First-principles data

compound	space group	system	functional	remark	result
Y₄Rh₃Au	P4/mmm	-	r2SCAN	-	E_above_hull 13 meV atom⁻¹; E_coh per atom 5.41 eV per atom; DOS at the Fermi level 0.51 per eV per atom; bare electronic specific heat coefficient γ 9.52 mJ/(mol K²); D_calc 8.62 g cm⁻³; DFT+SOC formation energy -0.886 eV per atom
MnPd7Sb2As2	I4/mmm	-	r2SCAN	-	E_above_hull 79 meV atom⁻¹; E_coh per atom 3.92 eV per atom; DOS at the Fermi level 0.38 per eV per atom; bare electronic specific heat coefficient γ 10.7 mJ/(mol K²); D_calc 8.74 g cm⁻³; DFT+SOC formation energy -0.356 eV per atom
Hf₄SnGeN₂	P6̄m2	-	r2SCAN	-	E_above_hull 127 meV atom⁻¹; E_coh per atom 6.41 eV per atom; DOS at the Fermi level 0.36 per eV per atom; bare electronic specific heat coefficient γ 6.88 mJ/(mol K²); D_calc 12.19 g cm⁻³; DFT+SOC formation energy -1.134 eV per atom
CrH2	I4/mmm	-	r2SCAN	-	E_above_hull 0.0 meV atom⁻¹; E_coh per atom 2.72 eV per atom; DOS at the Fermi level 0.18 per eV per atom; bare electronic specific heat coefficient γ 1.29 mJ/(mol K²); D_calc 4.45 g cm⁻³
cubic perovskite BaNiO₃	Pm3̄m	in the SrNiO₃ lattice	PBEsol+DMFT	-	Sommerfeld constant 5.930 mJ/(mol K²)
Na₃In₂Hf₄N₈F	P3̄m1	-	r2SCAN, harmonic	-	upper bound over lower bound of the lowest forbidden phonon frequency range (DFT-r2SCAN, 1 if there is none) 1; r2SCAN ZPE 58.4 meV atom⁻¹; vib. entropy (298 K, r2SCAN) 396 J/(mol K)
non-crystalline Co₇₀Si₁₃B₁₂P₅ (at.%)	-	-	r2SCAN	a learned potential made the glass	vibrational entropy at 300 K 3.01 k_B per atom; zero-point energy 48.0 meV atom⁻¹
ZrPt₆Zn₅	Cmmm	-	r2SCAN	-	E_above_hull 18 meV atom⁻¹; E_coh per atom 4.66 eV per atom; DOS at the Fermi level 0.20 per eV per atom; bare electronic specific heat coefficient γ 5.8 mJ/(mol K²); D_calc 14.79 g cm⁻³; DFT+SOC formation energy -0.699 eV per atom
CeCoAl₄Si₂	P4/mmm	-	PBEsol, harmonic	-	ω_upper/ω_lower for the first phonon band gap (PBEsol, 1 if none) 1.22; PBEsol zero-point energy 46.6 meV atom⁻¹; vibrational entropy at 298 K (PBEsol) 196.8 J/(mol K); harmonic volumetric specific heat at 298 K calculated with PBEsol 2.181 MJ/(m³·K)
Hf₂Mn	Fd3̄m	-	r2SCAN	-	vibrational entropy at 50 K 14.1 J/(mol K); vibrational entropy at 100 K 43.5 J/(mol K); vibrational entropy at 200 K 87.0 J/(mol K); vibrational entropy at 298 K 115.2 J/(mol K); vibrational entropy at 600 K 166.5 J/(mol K); vibrational entropy at 1000 K 204.3 J/(mol K)
Ca₅Au₃	I4/mcm	-	r2SCAN	-	E_above_hull 0.0 meV atom⁻¹; E_coh per atom 3.30 eV per atom; DOS at the Fermi level 0.56 per eV per atom; bare electronic specific heat coefficient γ 10.56 mJ/(mol K²); D_calc 5.92 g cm⁻³; DFT+SOC formation energy -0.725 eV per atom
Ni₃PdTe₈	C2/m	-	PBEsol+DMFT	-	Sommerfeld constant 16.10 mJ/(mol K²)